First-principles data

Crystal & Symmetry & Theory & Result \\
\hline
KZnInAs$_{2}$ & I$\bar{4}$m2 & HSEsol & unit cell volume (10 atoms) 255.0 Å³ \\
ordered FrZn$_{0.5}$Cd$_{0.5}$Sb$_{0.25}$As$_{0.75}$ & Imm2 & LC-ωPBE & volume of the conventional unit cell (24 atoms) 821.5 Å³ \\
KAlTe2 & I4/mcm & HSE06 & cell volume V (Z = 4) 525.8 Å³; volume per atom 32.86 Å³ \\
Fe3RhPt2 & P3m1 & HISS & unit-cell volume (Z = 1) 84.90 Å³; volume per atom 14.15 Å³ \\
MgSO$_{4}$ & I$\bar{4}$ & HSE06 & unit cell volume (12 atoms) 212.4 Å³ \\
KNa$_{2}$POS$_{3}$ & Cm & r2SCAN & unit cell volume (16 atoms) 351.6 Å³ \\
ZnCl2 & P42/nmc & rev-vdW-DF2 & cell volume V 144.8 Å³; number of atoms in the cell 6; volume per atom 24.14 Å³ \\
AcCuF$_{6}$ & R$\bar{3}$m & r2SCAN & unit cell volume (hexagonal axes) 303.8 Å³; number of atoms in the cell 24 \\
Cd$_{3}$Se$_{2}$Te & Cc & PBEsol & unit-cell volume 720.2 Å³; number of formula units Z 4 \\
Ga$_{4}$I$_{7}$ & R$\bar{3}$m & r2SCAN & unit cell volume (hexagonal axes, Z = 6) 2689 Å³ \\
WMoRu2 & Pmmm & optB88-vdW & cell volume V 60.01 Å³; number of formula units Z 1 \\
Cs$_{3}$Hg$_{2}$PaSe$_{6}$ & C2/m & r2SCAN+rVV10 & conventional cell volume (24 atoms) 811.4 Å³ \\